First-principles data

When GdCdGa (P-62m) is calculated with DFT (r2SCAN), the bulk modulus B is 72 GPa.